r2SCAN+rVV10 run on ordered Cd₀.₅Zn₀.₅Se (P-4m2) finished: bulk modulus = 60 GPa
r²SCAN run on LaIrGa₅ (P4/mmm) finished: bulk modulus = 92 GPa
r²SCAN run on Ta₂GaC (R-3m) finished: bulk modulus = 195 GPa
r²SCAN run on Sr₂Ag₃Zn₄Al (P-4m2) finished: bulk modulus = 58 GPa
r²SCAN run on NiCu₁₂Zn₃ (P4/mmm) finished: bulk modulus = 156 GPa
PET-OMAD-S (machine-learned potential) run on NaMg2InSe3S (Cm) finished: bulk modulus = 40 GPa
r²SCAN run on CaLaIrCu (Amm2) finished: bulk modulus = 64 GPa
r²SCAN run on Pd₈Si₂Te (C2/m) finished: bulk modulus = 150 GPa
rVV10 run on ordered CaGe₂As₀.₅P₁.₅ (Pm) finished: bulk modulus = 47 GPa
r²SCAN run on FeAs₂S₄ (Pnma) finished: bulk modulus = 27 GPa
r²SCAN run on ordered CuAlSe₁.₅S₀.₅ (C2) finished: bulk modulus = 76 GPa
PET-OMat-S (machine-learned potential) run on HfInN2 (P4/mmm), 1 + 1 superlattice finished: bulk modulus = 186 GPa
PBEsol run on ordered CuAlSTe₀.₅Se₀.₅ (P1) finished: bulk modulus = 76 GPa
r²SCAN run on Nb₅B₆ (Cmmm) finished: bulk modulus = 280 GPa
r2SCAN+U run on Mn₃Ta₂O₈ (C2/c) finished: bulk modulus = 142 GPa
r²SCAN run on VRhSb (F-43m) finished: bulk modulus = 144 GPa